Calculated properties

When Lu2Ti4Ga3N3 in Cmcm is calculated with DFT (PBEsol), the atomic volume is 13.8 Å3/atom.
We ran hybrid DFT (HSE06) on a (100) film of Fe2O3 (about 10 Å thick, with Co for the outermost Fe) and found that its highest spin moment of any atom is 2.242 μB.
We ran hybrid DFT (HSE06) on CoSn3(PO4)4 in No. 6 and found that its theoretical direct gap Eg^dir is 2.25 eV and its theoretical band gap with SOC is 2.09 eV.
We ran DFT (r2SCAN) on the Ga2Ti7O6(1 0 0) surface in No. 12 (top layer O, then Ti) and found that its work function φ is 3.48 eV.
When AgAuCr2Se4 in No. 187 is calculated with DFT (r2SCAN) (remark: has imaginary modes), the phonon ω_min (imaginary modes negative) is -23 cm⁻¹ and the largest phonon frequency in the Brillouin zone is 307 cm⁻¹.
When Pnnm Pd2B(110) on Fm-3m TaN(100), fit 2 is calculated with r²SCAN+rVV10, the work per unit area to separate the interface into two free surfaces is 2.18 J/m2, the shortest nearest-neighbour distance across the interface is 2.13 angstrom and the work function difference (Pd2B minus TaN) is 1.30 eV.
We ran r²SCAN+rVV10 on Ca3GeO(121)/AgInO2(01-12) and found that its work per unit area to separate the interface into two free surfaces is 1.62 J/m2 and its shortest nearest-neighbour distance across the interface is 2.27 angstrom.
When BaIrZn3 in Imma is calculated with DFT (r2SCAN), the Im ε_inter at ħω = 3 eV is 6.9 and the Im ε_inter at ħω = 5 eV is 7.0.
When Ni3In2Sn in No. 191 is calculated with DFT (r2SCAN), the 3d-projected electron count per Ni site in the occupied bands is 8.9, the occupied Ni 3d band centre relative to EF is -1.98 eV, the 5s-projected electron count per In site in the occupied bands is 1.2, the occupied In 5s band centre relative to EF is -6.09 eV, the 5p-projected electron count per In site in the occupied bands is 2.3 and the occupied In 5p band centre relative to EF is -3.63 eV.
We ran DFT (PBEsol) on the LiRhS2(10-10) surface in No. 164 (t_film = 9.3 Å) and found that its theoretical band-gap energy is 0.00 eV.
When Sr2Au3Ga4Sb in No. 115 is calculated with DFT (r2SCAN), the unscreened free-carrier plasma energy ħω_p is 4.28 eV, the smallest eigenvalue of the unscreened plasma frequency tensor is 2.65 eV, the position of the lowest plasmon resonance is 12.41 eV, the localised surface plasmon Q factor (−ε1/ε2) for 633 nm light is 0.34, the solar absorptance of an opaque sample is 36 % and the luminous transmittance T_lum for a 10 nm thin film is 28 %.
We ran DFT (r2SCAN) on C10H4N4S4 in No. 14 (remark: doubtful: it includes the strain energy of another functional's geometry) and found that its E_f is 0.10 eV/atom.